First-principles data

Compound  Space group  System  Theory  Result
antiperovskite Sc3InN  -  element: Sc  PBEsol, harmonic, at constant volume  vibrational heat capacity at 298 K from PBEsol harmonic phonon calculations 108.5 J/(mol K)
Ir-Pt compound IrPt  P4/mmm, no. 123  -  PET-OMAD-S (machine-learned potential)  mean linear thermal expansivity at 300 K 6.657 ppm/°C; Grüneisen constant γ at 300 K 2.166; heat capacity Cp at 300 K 48.68 J/(mol K); third-law entropy at 298.15 K 73.66 J/(mol K)